First-principles data

| formula | symmetry | case | theory | result |
|---|---|---|---|---|
| GaSb (dopant: Cd, doping density: 10^19.81/cm³, growth: 450 °C at anion share 0.75) | - | - | VASP (PBEsol with hybrid band edges) | log₁₀ of the free-hole density nh in cm⁻³ 19.81; log10 of the compensating charge concentration in cm⁻³ 15.63; supersaturation of the dopant 0.121 eV |
| Ta3Os5 | P4/mmm | - | GGA-PBE | volume 15.7 Å³ per atom |
| GeSiC2 | P-4m2, no. 115 | uniaxial [001] strain of -0.5% | HSE06@PBE | theoretical band-gap energy 2.40 eV |
| NbTcB2 | Amm2, no. 38 | - | r²SCAN | formation energy per atom -0.60 eV/atom |